Calculated properties

Within DFT (r2SCAN), Er(ClO4)3·H2O (P-1) is found to have a volume of 12.4 Å³/atom. Within vdW-DF2, TaCuZn2 (P4mm, No. 99) is found to have a volume of 16.2 Å³/atom.